InBiLa2O7 [Imma, #74] was studied in r2SCAN + spin-orbit coupling, where its intrinsic carrier concentration ni at T = 900 K equals 1.6e+16 per cm³. P substituting for Si in SiSb4Te7 [P-3m1] (1 in 4) was studied in r2SCAN+rVV10, where its ΔE_sub equals 0.7 eV. Within r²SCAN, VMgLiO4 [Cmcm, #63] is found to have an optical dielectric constant calculated with r2SCAN of 3.43. Within r²SCAN, Mn5MgSe6 [C2/m, #12] is found to have a C11 of 126 GPa, a C12 of 43.9 GPa, a C13 of 44.1 GPa, a C22 of 125 GPa, a C23 of 44.9 GPa and a C33 of 125 GPa. Cu2Ba2STeSe [Cm, #8] was studied in HLE17, where its calculated band gap equals 1.8 eV. Cr3Ni12In [P4/mmm] was studied in r²SCAN, where its Drude plasma frequency equals 2.78 eV, its Fermi velocity vF (rms) equals 1.87 ×10⁵ m/s, its figure of merit ρ0λ equals 14.5 ×10⁻¹⁶ Ω m², its lowest plasma frequency ωp equals 2.17 eV, its Drude plasma energy (maximum over directions) equals 3.04 eV and its product of bulk resistivity and mean free path (ρ0λ) along the optimal axis equals 11.8 ×10⁻¹⁶ Ω m². Within r2SCAN and r2SCAN+rVV10, WTe2 [R3m, #160] (remark: signs depend on the cell's orientation) is found to have a r33^ion of 0.09 pm/V, a r22^ion of 0.08 pm/V, a r51^ion of 0.02 pm/V and a r13^ion of 0.01 pm/V. Within r²SCAN, MgHf3Rh4 [R-3m] is found to have a hafnium 5d occupation number per atom of 2.9, an occupied Hf 5d band centre relative to EF of -3.41 eV, a rhodium 4d occupation number per atom of 8.4 and an occupied Rh 4d band centre relative to EF of -3.33 eV.